Task: estimate the r²SCAN+rVV10 result for Cd3K2As4 [Ibam].
Answer: cell volume V 961.6 Å³, number of atoms in the cell 36 and volume per atom 26.71 Å³

Q: What does PBEsol give for rock-salt ZnS [Fm-3m]?
A: The volume of the conventional unit cell is 126.6 Å³, the number of atoms in the cell is 8 and the volume per atom is 15.82 Å³.